compound  space group  case  theory  remark  result
gallium trifluoride  Cmcm, No. 63  conduction electrons  HSE06 + SOC  -  Seebeck coefficient at 600 K (doping 1e+18 per cm³) -495 μV/K; Seebeck coefficient at 600 K (doping 1e+19 per cm³) -299 μV/K; Seebeck coefficient at 600 K (doping 1e+20 per cm³) -125 μV/K
Y2TeS2  Immm, No. 71  holes  r²SCAN + SOC  -  Seebeck coefficient at 600 K (doping 1e+18 per cm³) 676 μV/K; Seebeck coefficient at 600 K (doping 1e+19 per cm³) 479 μV/K; Seebeck coefficient at 600 K (doping 1e+20 per cm³) 294 μV/K; Seebeck coefficient at 600 K (doping 1e+21 per cm³) 139 μV/K
ScSe2  C2/m  electrons  r²SCAN + SOC  The undoped crystal's own electrons and holes change the coefficient by 10 μV/K or more up to 10¹⁹ per cm³ at 600 K and up to 10¹⁹ at 900 K, and the second set's often at heavier doping and lower temperature too. Those values hang on the gap, and on giving electrons and holes the same relaxation time. r2SCAN usually makes a gap too narrow. HSE06 gives these bands a gap of 0.87 eV  Seebeck coefficient at 600 K (doping 1e+18 per cm³) -149 μV/K; Seebeck coefficient at 600 K (doping 1e+19 per cm³) -359 μV/K; Seebeck coefficient at 600 K (doping 1e+20 per cm³) -193 μV/K; Seebeck coefficient at 600 K (doping 1e+21 per cm³) -62 μV/K
potassium chloride  -  conduction electrons  r²SCAN + SOC  -  Seebeck coefficient at 600 K (doping 1e+18 per cm³) -480 μV/K; Seebeck coefficient at 600 K (doping 1e+19 per cm³) -285 μV/K; Seebeck coefficient at 600 K (doping 1e+20 per cm³) -114 μV/K
Bi2Si2O7  C2/m  holes  HSE06 + SOC  -  Seebeck coefficient at 600 K (doping 1e+18 per cm³) 646 μV/K; Seebeck coefficient at 600 K (doping 1e+19 per cm³) 448 μV/K; Seebeck coefficient at 600 K (doping 1e+20 per cm³) 254 μV/K; Seebeck coefficient at 600 K (doping 1e+21 per cm³) 90 μV/K
chalcopyrite GaAlAs2  -  conduction electrons  r²SCAN + SOC  -  Seebeck coefficient at 600 K (doping 1e+18 per cm³) -627 μV/K; Seebeck coefficient at 600 K (doping 1e+19 per cm³) -430 μV/K; Seebeck coefficient at 600 K (doping 1e+20 per cm³) -242 μV/K; Seebeck coefficient at 600 K (doping 1e+21 per cm³) -98 μV/K
Ag2GeO3  Cmc21  holes  HSE06 + SOC  -  Seebeck coefficient at 600 K (doping 1e+18 per cm³) 722 μV/K; Seebeck coefficient at 600 K (doping 1e+19 per cm³) 524 μV/K; Seebeck coefficient at 600 K (doping 1e+20 per cm³) 330 μV/K; Seebeck coefficient at 600 K (doping 1e+21 per cm³) 164 μV/K
AgGe2As3  Cc, No. 9  holes  r²SCAN + SOC  The undoped crystal's own electrons and holes change the coefficient by 10 μV/K or more up to 10²⁰ per cm³ at 300 K, up to 10²⁰ at 600 K and up to 10²¹ at 900 K, and the second set's often at heavier doping and lower temperature too. Those values, of which some even have their sign reversed, hang on the overlap, and on giving electrons and holes the same relaxation time. r2SCAN can close a real gap. HSE06 gives these bands no gap  Seebeck coefficient at 600 K (doping 1e+18 per cm³) 9 μV/K; Seebeck coefficient at 600 K (doping 1e+19 per cm³) 10 μV/K; Seebeck coefficient at 600 K (doping 1e+20 per cm³) 25 μV/K; Seebeck coefficient at 600 K (doping 1e+21 per cm³) 39 μV/K
Ag2MgScF7  Imm2  electrons  HSE06 + SOC  -  Seebeck coefficient at 600 K (doping 1e+18 per cm³) -520 μV/K; Seebeck coefficient at 600 K (doping 1e+19 per cm³) -324 μV/K; Seebeck coefficient at 600 K (doping 1e+20 per cm³) -144 μV/K
chalcopyrite BeGeP2  -  holes  r²SCAN + SOC  The undoped crystal's own electrons and holes change the coefficient by 10 μV/K or more up to 10¹⁸ per cm³ at 900 K, and the second set's often at heavier doping and lower temperature too. Those values hang on the gap, and on giving electrons and holes the same relaxation time. r2SCAN usually makes a gap too narrow. HSE06 gives these bands a gap of 1.58 eV  Seebeck coefficient at 600 K (doping 1e+18 per cm³) 611 μV/K; Seebeck coefficient at 600 K (doping 1e+19 per cm³) 414 μV/K; Seebeck coefficient at 600 K (doping 1e+20 per cm³) 226 μV/K; Seebeck coefficient at 600 K (doping 1e+21 per cm³) 76 μV/K
AgMg2GaTe4  I-42m, No. 121  conduction electrons  HSE06 + SOC  -  Seebeck coefficient at 600 K (doping 1e+18 per cm³) -468 μV/K; Seebeck coefficient at 600 K (doping 1e+19 per cm³) -285 μV/K; Seebeck coefficient at 600 K (doping 1e+20 per cm³) -143 μV/K; Seebeck coefficient at 600 K (doping 1e+21 per cm³) -59 μV/K
KMgBO3  P213, No. 198  holes  HSE06 + SOC  The holes are so heavy that they may hop rather than move in bands, which the calculation assumes  Seebeck coefficient at 600 K (doping 1e+18 per cm³) 819 μV/K; Seebeck coefficient at 600 K (doping 1e+19 per cm³) 620 μV/K; Seebeck coefficient at 600 K (doping 1e+20 per cm³) 421 μV/K; Seebeck coefficient at 600 K (doping 1e+21 per cm³) 219 μV/K
MgPTe3  C2/m  electrons  HSE06 + SOC  -  Seebeck coefficient at 600 K (doping 1e+18 per cm³) -591 μV/K; Seebeck coefficient at 600 K (doping 1e+19 per cm³) -395 μV/K; Seebeck coefficient at 600 K (doping 1e+20 per cm³) -212 μV/K; Seebeck coefficient at 600 K (doping 1e+21 per cm³) -73 μV/K
hardystonite (Ca2ZnSi2O7)  -  conduction electrons  HSE06 + SOC  -  Seebeck coefficient at 600 K (doping 1e+18 per cm³) -486 μV/K; Seebeck coefficient at 600 K (doping 1e+19 per cm³) -291 μV/K; Seebeck coefficient at 600 K (doping 1e+20 per cm³) -118 μV/K
BaPd(PO4)2  C2/m, No. 12  holes  r²SCAN + SOC  The undoped crystal's own electrons and holes change the coefficient by 10 μV/K or more up to 10¹⁸ per cm³ at 900 K, and the second set's often at heavier doping and lower temperature too. Those values hang on the gap, and on giving electrons and holes the same relaxation time. r2SCAN usually makes a gap too narrow. HSE06 gives these bands a gap of 2.62 eV  Seebeck coefficient at 600 K (doping 1e+18 per cm³) 749 μV/K; Seebeck coefficient at 600 K (doping 1e+19 per cm³) 551 μV/K; Seebeck coefficient at 600 K (doping 1e+20 per cm³) 352 μV/K; Seebeck coefficient at 600 K (doping 1e+21 per cm³) 151 μV/K
antifluorite sodium telluride  -  conduction electrons  HSE06 + SOC  -  Seebeck coefficient at 600 K (doping 1e+18 per cm³) -396 μV/K; Seebeck coefficient at 600 K (doping 1e+19 per cm³) -206 μV/K; Seebeck coefficient at 600 K (doping 1e+20 per cm³) -68 μV/K
Bi2O2(SO4)  C2/c, No. 15  conduction electrons  r²SCAN + SOC  -  Seebeck coefficient at 600 K (doping 1e+18 per cm³) -637 μV/K; Seebeck coefficient at 600 K (doping 1e+19 per cm³) -439 μV/K; Seebeck coefficient at 600 K (doping 1e+20 per cm³) -250 μV/K; Seebeck coefficient at 600 K (doping 1e+21 per cm³) -111 μV/K
GaVO4  Cmcm  holes  HSE06 + SOC  -  Seebeck coefficient at 600 K (doping 1e+18 per cm³) 685 μV/K; Seebeck coefficient at 600 K (doping 1e+19 per cm³) 487 μV/K; Seebeck coefficient at 600 K (doping 1e+20 per cm³) 294 μV/K; Seebeck coefficient at 600 K (doping 1e+21 per cm³) 138 μV/K
In2Te2S  I41md, No. 109  conduction electrons  r²SCAN + SOC  -  Seebeck coefficient at 600 K (doping 1e+18 per cm³) -627 μV/K; Seebeck coefficient at 600 K (doping 1e+19 per cm³) -432 μV/K; Seebeck coefficient at 600 K (doping 1e+20 per cm³) -252 μV/K; Seebeck coefficient at 600 K (doping 1e+21 per cm³) -95 μV/K
MgS  R3m  electrons  HSE06 + SOC  -  Seebeck coefficient at 600 K (doping 1e+18 per cm³) -415 μV/K; Seebeck coefficient at 600 K (doping 1e+19 per cm³) -223 μV/K; Seebeck coefficient at 600 K (doping 1e+20 per cm³) -75 μV/K
Sr2ZnAsP  Cmc21, No. 36  conduction electrons  HSE06 + SOC  -  Seebeck coefficient at 600 K (doping 1e+18 per cm³) -471 μV/K; Seebeck coefficient at 600 K (doping 1e+19 per cm³) -285 μV/K; Seebeck coefficient at 600 K (doping 1e+20 per cm³) -136 μV/K; Seebeck coefficient at 600 K (doping 1e+21 per cm³) -61 μV/K
HgZn2Se3  Cc, No. 9  holes  r²SCAN + SOC  The undoped crystal's own electrons and holes change the coefficient by 10 μV/K or more up to 10¹⁸ per cm³ at 900 K, and the second set's often at heavier doping and lower temperature too. Those values hang on the gap, and on giving electrons and holes the same relaxation time. r2SCAN usually makes a gap too narrow. HSE06 gives these bands a gap of 1.32 eV  Seebeck coefficient at 600 K (doping 1e+18 per cm³) 601 μV/K; Seebeck coefficient at 600 K (doping 1e+19 per cm³) 405 μV/K; Seebeck coefficient at 600 K (doping 1e+20 per cm³) 220 μV/K; Seebeck coefficient at 600 K (doping 1e+21 per cm³) 93 μV/K
Bi3InTa4O16  P1  holes  r²SCAN + SOC  -  Seebeck coefficient at 600 K (doping 1e+18 per cm³) 715 μV/K; Seebeck coefficient at 600 K (doping 1e+19 per cm³) 516 μV/K; Seebeck coefficient at 600 K (doping 1e+20 per cm³) 318 μV/K; Seebeck coefficient at 600 K (doping 1e+21 per cm³) 116 μV/K
Ba4BiPO  I4mm, No. 107  conduction electrons  HSE06 + SOC  -  Seebeck coefficient at 600 K (doping 1e+18 per cm³) -440 μV/K; Seebeck coefficient at 600 K (doping 1e+19 per cm³) -250 μV/K; Seebeck coefficient at 600 K (doping 1e+20 per cm³) -100 μV/K